Calculated properties

Formula; Space group; System; Method; Remark; Result
monoclinic gallium oxide; -; S–Zr complex (S(O)–Zr(Ga)); HSE06; shallow levels aren't counted; lowest stable charge 1 e
film of ThTe(110) on Mg2Ge(111); -; -; r²SCAN+rVV10 with HSE06 band edges; this method failed a lab check: a barrier's change between two metals on one substrate; "electron barrier 0.0541 eV; hole barrier 0.367 eV"
strontium tin fluoride Sr2SnF8; C2/m, #12; electrons in the conduction band; HSE06 + SOC; -; "highest power factor over relaxation time (300 K) 3.5 ×10¹⁰ W/(m K² s); highest power factor over relaxation time (600 K) 9.5 ×10¹⁰ W/(m K² s); highest power factor over relaxation time (900 K) 16 ×10¹⁰ W/(m K² s)"
MgHf2C; P63/mmc; -; r2SCAN; -; "absorption of a small sphere in water (400 to 700 nm) 23 μm²/μm³; absorption of a small sphere in water (700 to 1350 nm) 6.0 μm²/μm³"
LaYTe3; Cmcm; F on Te's site, site 8f at 0 0.35 0.56; HSE06; -; "transition level above valence band (+1/0) 0.55 eV; transition level below conduction band (+1/0) 0.02 eV"
Cs2PuO2(OH)2; P-1, #2; -; r2SCAN; -; magnetisation 0.29 T
lanthanum iridium indium antimonide La2Ir4InSb3; P-4m2, #115; -; r2SCAN; -; "shear modulus 39.1 GPa; Young's modulus 107 GPa; Poisson ratio 0.37; density 11.7 g/cm³; hydrostatic bulk modulus 140 GPa; universal anisotropy index 0.41"
Ca2Ni4Ge3As; P4mm, #99; -; r2SCAN; -; calculated band gap 0.0 eV
niobium cobalt boride Nb2CoB2; Immm, #71; -; r2SCAN; -; "colour CIELAB (L*) 77; colour CIELAB (a*) -1; colour CIELAB (b*) 4; colour CIELAB (C*) 4"
a-Al–Si–B–O (26.2 at.% Al, 9.9 at.% Si, 1.9 at.% B and 62 at.% O); -; -; r²SCAN+rVV10; a learned potential made the glass; "electronic dielectric constant 2.59; static dielectric constant 6.61"
intermetallic ScMg2Au; F-43m, #216; -; r2SCAN; -; "nearest neighbours (Mg–Au) 2.92 Å; nearest neighbours (Mg–Mg) 2.92 Å; nearest neighbours (Sc–Mg) 2.92 Å"
ordered Ta0.5Nb0.5C; P4/mmm, #123; -; PBEsol + SOC; -; phonon-limited resistivity at 300 K 17 μΩ cm
intermetallic VWRuPt; Pmmm, #47; -; r2SCAN; -; "states at Fermi level with spin-orbit coupling 0.70 per eV per atom; cohesive energy with spin-orbit coupling 6.15 eV/atom"
intermetallic Ba2RhPd3In4; P-4m2, #115; -; r2SCAN; -; "unscreened plasma energy of free electrons 3.92 eV; least unscreened plasma energy over polarisations 2.78 eV; lowest plasmon 10.35 eV; plasmonic quality −ε1/ε2 at 633 nm 0.73; sunlight absorbed by an opaque piece 34 %; daylight through a 10 nm film 39 %"
Sr2TiSiO6; Fm-3m, #225; -; r²SCAN+rVV10; -; volume 11 Å³ per atom
ruthenium bismuth bromide RuBi4Br2; C2/m, #12; -; HSE06; -; calculated band gap 1.0 eV
C4H18Cl6Hg3N2O2S2; P-1, #2; electrons in the conduction band; HSE06 + SOC; -; "Seebeck coefficient at 300 K (doping 1e+18 per cm³) -525 μV/K; Seebeck coefficient at 300 K (doping 1e+19 per cm³) -329 μV/K; Seebeck coefficient at 300 K (doping 1e+20 per cm³) -148 μV/K; Seebeck coefficient at 300 K (doping 1e+21 per cm³) -31 μV/K"
HfMo4C5; P63/mmc; -; r2SCAN; -; formation energy -0.3 eV per atom
nickel zinc germanide Ni9Zn2Ge; P4/mmm, #123; -; r2SCAN; -; calculated band gap 0.0 eV
cesium cadmium oxide Cs2Cd2O3; P21/c, #14; -; HSE06; -; "calculated least direct gap 2.12 eV; calculated band gap with spin-orbit coupling 2.11 eV"
WTiSi3C5; P3m1, #156; uniaxially strained by -2.4% along [11-20], zero transverse strain; SevenNet-l3i5 (machine-learned potential); -; lowest optical phonon at the zone centre (negative if imaginary) 49.26 cm⁻¹
Ca2CuCoN2; Pmmm; -; r2SCAN; -; "nearest neighbours (Co–N) 1.77 Å; nearest neighbours (Cu–N) 1.85 Å; nearest neighbours (Ca–N) 2.46 Å"
manganese indium oxide Mn2In2O7; Fd-3m, #227; -; r²SCAN+U shifted to the HSE06 gap; -; "onset of direct absorption at 10 per μm 3.30 eV; direct absorption at 589 nm 0.00 per μm; efficiency of an ideal solar cell 0.5 μm thick by direct absorption 2.2 %"
CsPb(HF2)3; R-3; -; r²SCAN shifted to the HSE06 gap; -; "refractive index at 589 nm (across c) 1.53; refractive index at 589 nm (along c) 1.52"